DFT results

At the r²SCAN level, C3GeSi4 in P-43m, cubic shows a lattice parameter a of 4.660 angstrom, a ρ_calc of 3.627 g/cm^3, a mean nearest-neighbour distance of 1.994 angstrom, a distance from carbon to the closest atom in its first coordination shell of 1.966 angstrom and a longest C–X distance (X = first-shell neighbor) of 1.966 angstrom.